Calculated properties

| formula | space group | theory | cell volume (Z = 2) [Å³] |
|---|---|---|---|
| C12A7 | I-4 | rVV10 | 1756 |